Simulation summary

Y2CuAuSn2 [Pm, No. 6] by r2SCAN -> DOS at the Fermi level (SOC included) 0.10 per eV per atom
K3TlCe3S8 [R-3m, No. 166] by r2SCAN+rVV10 -> DOS at the Fermi level (SOC included) 1.07 per eV per atom
GaBi [P21/m] by r2SCAN+rVV10 -> DOS at the Fermi level (SOC included) 0.41 per eV per atom
NiPtSi [Pnma, No. 62] by r2SCAN -> DOS at the Fermi level (SOC included) 0.53 per eV per atom, E_coh with spin-orbit coupling 5.36 eV atom⁻¹
FeIr2 [Cm, No. 8] by r2SCAN -> DOS at the Fermi level (SOC included) 0.70 per eV per atom, E_coh with spin-orbit coupling 5.90 eV atom⁻¹
Rb4IrSbCl12 [P4/mmm, No. 123] by r2SCAN+rVV10 -> DOS at the Fermi level (SOC included) 0.40 per eV per atom
Cs3Cu20Te13 [Fm-3, No. 202] by r2SCAN -> DOS at the Fermi level (SOC included) 0.21 per eV per atom
Sr2WN3 [C2/c] by r2SCAN -> DOS at the Fermi level (SOC included) 0.27 per eV per atom
Sc2Au8Al [Immm] by r2SCAN -> DOS at the Fermi level (SOC included) 0.28 per eV per atom
HfAlB4 [Immm, No. 71] by r2SCAN -> DOS at the Fermi level (SOC included) 0.16 per eV per atom, E_coh with spin-orbit coupling 6.20 eV atom⁻¹
ScHfP2 [I41/amd] by r2SCAN -> DOS at the Fermi level (SOC included) 0.34 per eV per atom, E_coh with spin-orbit coupling 5.77 eV atom⁻¹
Au8Ga3 [Cmmm, No. 65] by r2SCAN -> DOS at the Fermi level (SOC included) 0.32 per eV per atom
Cu2AuCl6 [C2/c, No. 15] by r2SCAN+U+rVV10 -> DOS at the Fermi level (SOC included) 0.61 per eV per atom
ScHf2AuN [P4/mmm] by r2SCAN -> DOS at the Fermi level (SOC included) 0.31 per eV per atom
Sc3PtGe3 [C2/m, No. 12] by r2SCAN -> DOS at the Fermi level (SOC included) 0.42 per eV per atom
CrTa2Te6 [P-1] by r2SCAN+rVV10 -> DOS at the Fermi level (SOC included) 0.27 per eV per atom
YHf4Rh5 [P4/mmm, No. 123] by r2SCAN -> DOS at the Fermi level (SOC included) 0.65 per eV per atom, E_coh with spin-orbit coupling 6.36 eV atom⁻¹
V5W4Ru [P4/mmm, No. 123] by r2SCAN -> DOS at the Fermi level (SOC included) 0.51 per eV per atom, E_coh with spin-orbit coupling 6.12 eV atom⁻¹
IrIn6 [P4/mmm, No. 123] by r2SCAN -> DOS at the Fermi level (SOC included) 0.44 per eV per atom
FePdPt6 [P4/mmm, No. 123] by r2SCAN -> DOS at the Fermi level (SOC included) 0.94 per eV per atom
MnAu2Br6 [C2/c, No. 15] by r2SCAN+U+rVV10 -> DOS at the Fermi level (SOC included) 0.50 per eV per atom
TiNiRhSn [I-4m2, No. 119] by r2SCAN -> DOS at the Fermi level (SOC included) 0.19 per eV per atom
Pt3AuB [C2/m, No. 12] by r2SCAN -> DOS at the Fermi level (SOC included) 0.33 per eV per atom
Ba2GaBi3 [Pmm2] by r2SCAN+rVV10 -> DOS at the Fermi level (SOC included) 0.54 per eV per atom
Y2Pt9Al [Cmmm, No. 65] by r2SCAN -> DOS at the Fermi level (SOC included) 0.52 per eV per atom, E_coh with spin-orbit coupling 5.72 eV atom⁻¹
TiIrCuZn [F-43m] by r2SCAN -> DOS at the Fermi level (SOC included) 0.59 per eV per atom, E_coh with spin-orbit coupling 4.55 eV atom⁻¹
Sr2AgBi [P4/mmm, No. 123] by r2SCAN+rVV10 -> DOS at the Fermi level (SOC included) 0.32 per eV per atom
Ca7Bi3N2 [Cmmm, No. 65] by r2SCAN+rVV10 -> DOS at the Fermi level (SOC included) 0.29 per eV per atom
Ba3SbP [Cmmm] by r2SCAN+rVV10 -> DOS at the Fermi level (SOC included) 0.006 per eV per atom
ordered Hf0.8Ti0.2Ru [P4/mmm, No. 123] by r2SCAN -> DOS at the Fermi level (SOC included) 0.19 per eV per atom, E_coh with spin-orbit coupling 6.77 eV atom⁻¹
MgPd14Sb [P4/mmm, No. 123] by r2SCAN -> DOS at the Fermi level (SOC included) 1.03 per eV per atom
YTa2Ga4 [I4/mmm, No. 139] by r2SCAN -> DOS at the Fermi level (SOC included) 0.36 per eV per atom